Simulation summary

Compound & Space group & Method & Conventional cell volume (2 atoms) [Å³] \\
\hline
titanium monosulfide & P-6m2 & DFT (r2SCAN) & 29.70 \\